crystal; symmetry; method; remark; total spin moment [μB/formula unit]
GaAlO3; R32, #155; hybrid DFT (HSE06); -; 0.00
Nb2NS2; P-3m1, #164; optB86b-vdW; -; 0.00
CdGa2SnAs4; I-42m, #121; r²SCAN+rVV10; -; 0.00
Cs2CaSc2S5; R3m, #160; r²SCAN+rVV10; -; 0.00
MnP-type ZrTe; Pnma; DFT (r2SCAN); -; 0.00
B2 zirconium cobalt; -; DFT-PBE; -; 0.95
BeAl2Se4; R3m; HSEsol; -; 0.00
RuCu4Au4; I4/mmm, #139; hybrid DFT (HSE06); another spin order may be lower; 1.98
CoAl (cobalt monoaluminide); R-3m, #166; DFT (r2SCAN); another spin order may be lower; 1.09
HfNiRhSi; P63mc; DFT-PBE; -; 0.00
VPbO2; R-3m; DFT-PBEsol; another spin order may be lower; 1.78
ScVTa2O8; P2, #3; SCAN+rVV10; another spin order may be lower; 2.00
Li3Cr2TiO6; P-1; r²SCAN+U; -; 0.00
Mn2SnS4; Cmmm; hybrid DFT (HSE06); -; 0.00
Y5Co2Te2; Cmcm, #63; DFT (r2SCAN); -; 0.24
cubic Laves phase TaCo2; -; DFT-PBEsol; -; 0.59